First-principles data

PdCrO2 [R-3m] / optB88-vdW (remark: in its own antiferromagnetic order) / magnetic moment 0.00 Bohr magnetons per atom